{"formula": "IrO2", "sg": "P42/mnm", "case": "Ir and O on each other's sites, charge: 0", "xc": "DFT (r2SCAN)", "energy to exchange two nearby atoms [eV]": 6.94}
{"formula": "B20 AlPt", "case": "+2.25% shear strain between [110] and [001]", "xc": "DFT (PBEsol)", "density of states within about 0.2 eV of the Fermi level [states/eV per atom]": 0.203, "energy relative to the unstrained cell [meV/atom]": 1.799, "shear stress [GPa]": 1.766}